DFT results

According to r2SCAN, a-Si–Y–O–N (23.9 at.% Si, 15.9 at.% Y, 37.3 at.% O and 22.9 at.% N) (remark: a learned potential made the glass) has an energy of formation of -2.517 eV/atom. According to r2SCAN+D3, amorphous Ge33Si19Se48 (remark: a learned potential made the glass) has an energy of formation of -0.150 eV/atom. According to r2SCAN, a-La$_{17.8}$Si$_{16.3}$Ti$_{2.2}$O$_{63.7}$ (remark: a learned potential made the glass) has an energy of formation of -3.370 eV/atom. At the r2SCAN level, amorphous Si67Y12Al11La10 oxynitride with 11% N (remark: a learned potential made the glass) shows an energy of formation of -2.879 eV/atom. According to r2SCAN+D3, a-AsSe (atomic ratio As:Se = 32:68) (remark: a learned potential made the glass) has an energy of formation of -0.005 eV/atom. According to r2SCAN, a-Si–Mg–Ta–O–N (21.6 at.% Si, 8.2 at.% Mg, 7.4 at.% Ta, 48.3 at.% O and 14.4 at.% N) (remark: a learned potential made the glass) has an energy of formation of -2.434 eV/atom. According to r2SCAN, amorphous Si74La16Ta10 oxynitride with 35% N (remark: a learned potential made the glass) has an energy of formation of -2.303 eV/atom. At the r2SCAN level, amorphous Si49Ta41Ti10 oxide (remark: a learned potential made the glass) shows an energy of formation of -2.952 eV/atom. At the r2SCAN level, Si–Ti–O glass (31.7 at.% Si, 1.7 at.% Ti and 66.7 at.% O) (remark: a learned potential made the glass) shows an energy of formation of -2.934 eV/atom.